Calculated properties

AlBNP (space group P3m1) (+2.4% biaxial strain in the (0001) plane) was studied in PBEsol, where its strain normal to the (0001) plane equals -0.731 %.
Within PBEsol, AlGaInN3 (space group P3m1) (-2.4% biaxial strain in the (0001) plane) is found to have a strain normal to the (0001) plane of 1.192 %.
ZnSiN2 (space group R-3m) (-1.6% biaxial strain in the (0001) plane) was studied in PBEsol, where its strain normal to the (0001) plane equals 0.638 %.
Within PBEsol, wurtzite ZnO (-0.5% biaxial strain in the (0001) plane) is found to have a strain normal to the (0001) plane of 0.505 %.
Within PBEsol, GaTi2 (space group P6_3/mmc) (-3% biaxial strain in the (0001) plane) is found to have a strain normal to the (0001) plane of 1.741 %.